Simulation summary

[r2SCAN] Fe₁₃Pt₃ [Amm2]: bulk modulus = 192 GPa
[rev-vdW-DF2] 1T-TiSe₂: bulk modulus = 39 GPa